Computed values

Calculations on orthorhombic Ru<sub>2</sub>LaSi (Cmcm) with DFT-PBEsol yield a unit cell volume of 297.3 Å³, a number of formula units Z of 4 and a volume per atom of 18.58 Å³.
Calculations on Re2Se3Te (P-6m2) with DFT (LDA) yield a unit cell volume of 238.5 Å³, a number of formula units Z of 2 and a volume per atom of 19.87 Å³.
Calculations on Ca2TeCl2 (R-3m) with HSE06+D3 yield a unit cell volume (hexagonal axes, Z = 3) of 423.6 Å³ and a volume per atom of 28.24 Å³.
Calculations on CaNb2Se6 (C2/m) with MACE-MPA-0 (machine-learned potential) yield a unit cell volume of 511.6 Å³, a number of formula units Z of 2 and a volume per atom of 28.42 Å³.
With r²SCAN+U, we obtain for KFePtO4 (Pmmn) a unit cell volume of 407.1 Å³ and a number of atoms in the cell of 28.
With DFT-r2SCAN, we obtain for trigonal Ta<sub>2</sub>Al<sub>2</sub>Li<sub>2</sub>O<sub>9</sub> (P-3c1) a unit cell volume of 303.6 Å³, a number of formula units Z of 2 and a volume per atom of 10.12 Å³.
Calculations on orthorhombic HgZnSTe (Pmm2) with PET-OMAD-S (machine-learned potential) yield a unit cell volume of 209.9 Å³, a number of formula units Z of 2 and a volume per atom of 26.24 Å³.
Calculations on rhombohedral HfSc<sub>2</sub>SrO<sub>6</sub> (R32) with DFT-PBEsol yield a unit cell volume (hexagonal axes, Z = 3) of 372.8 Å³ and a volume per atom of 12.43 Å³.
Calculations on tetragonal Os<sub>2</sub>Mg<sub>2</sub>P (P4/mbm) with DFT-HSE06 yield a unit cell volume (Z = 2) of 159.3 Å³ and a volume per atom of 15.93 Å³.
With r²SCANh, we obtain for trigonal Cu<sub>3</sub>Li<sub>5</sub>S<sub>4</sub> (P3m1) a unit cell volume (12 atoms) of 167.2 Å³.
With DFT-r2SCAN, we obtain for monoclinic CoFeSb<sub>4</sub> (P2/m) a unit cell volume (6 atoms) of 122.0 Å³.
Calculations on orthorhombic Rb<sub>4</sub>CsI<sub>5</sub> (Immm) with PET-OMat-S (machine-learned potential) yield a unit cell volume of 1085 Å³, a number of formula units Z of 2 and a volume per atom of 54.26 Å³.
With DFT-PBE, we obtain for Ni<sub>3</sub>Nb<sub>2</sub>Si Laves phase a unit cell volume of 157.6 Å³ and a number of formula units Z of 2.
Calculations on cubic MnK<sub>6</sub>F<sub>8</sub> (Fm-3m) with r²SCAN+U yield a unit cell volume of 1150 Å³ and a number of formula units Z of 4.
With r²SCAN+D4, we obtain for monoclinic SbOCl<sub>7</sub> (Cm) a unit cell volume of 497.2 Å³, a number of atoms in the cell of 18 and a volume per atom of 27.62 Å³.
With SevenNet-0 (machine-learned potential), we obtain for tetragonal Ag<sub>2</sub>Au<sub>5</sub>Ni (I4/mmm) a unit cell volume of 275.9 Å³ and a number of atoms in the cell of 16.